First-principles data

Calculations on cadmium zinc selenide (CdZnSe2) (P3m1, No. 156) with Stillinger-Weber (force field) yield a unit cell volume of 100.3 Å³, a number of formula units Z of 1 and a volume per atom of 25.08 Å³.

Calculations on calcium rhodium germanide (CaRh3Ge2) (P6/mmm, No. 191) with r2SCAN yield a unit cell volume (6 atoms) of 102.3 Å³.

With r2SCAN, we obtain for Sc5Ir3 (P63/mcm) a unit cell volume of 305.1 Å³, a number of formula units Z of 2 and a volume per atom of 19.07 Å³.

With r2SCAN, we obtain for CdIn2Se2Te2 (C2) a unit cell volume (Z = 2) of 461.4 Å³.